4H-elemental silver | r2SCAN+rVV10 | density: 10.57 g/cm³ | energy above competing phases: 3 meV/atom | cohesive energy: 3.17 eV/atom | states at Fermi level: 0.26 per eV per atom [experiment: Ag (Fm-3m): density = 10.5 g/cm³ (bulk); Ag (fcc, Fm-3m): cohesive energy = 284.6 kJ/mol]
SiTe3 [P41] | r2SCAN meta-GGA | density: 4.90 g/cm³ | energy above competing phases: 1 meV/atom | cohesive energy: 2.95 eV/atom
Y-Co-Ni compound Y7Co5Ni12 [P-3m1] | DFT (PBEsol) | density: 7.90 g/cm³ | energy above competing phases: 33 meV/atom | states at Fermi level: 1.01 per eV per atom
ordered Sr0.5Ca0.5F2 [Cmmm] | r2SCAN meta-GGA | density: 3.203 g/cm³ | mean distance to the nearest neighbour: 2.286 Å | lattice constant a: 7.522 Å | lattice constant b: 7.582 Å | lattice constant c: 3.704 Å | mean distance from the F site to its 3 nearest neighbours: 2.344 Å
KAuSe2 (potassium gold selenide) [P4/mbm] | r2SCAN+rVV10 | density: 6.09 g/cm³ | energy above competing phases: -54 meV/atom | cohesive energy: 3.22 eV/atom
CaSnS2 (calcium tin sulfide) [P4/mmm] | DFT (PBEsol) | density: 4.001 g/cm³ | mean distance to the nearest neighbour: 2.848 Å | lattice constant a: 4.030 Å | lattice constant c: 5.696 Å | shortest distance from Sn to another atom: 2.848 Å
CdNiPd3O8 (cadmium nickel palladium oxide) [R-3m] | r2SCAN+U | density: 6.30 g/cm³ | energy above competing phases: 57 meV/atom
W3O8 (tungsten oxide) [Cmmm] | r2SCAN meta-GGA | density: 7.66 g/cm³ | energy above competing phases: 35 meV/atom | cohesive energy: 6.49 eV/atom | states at Fermi level: 0.26 per eV per atom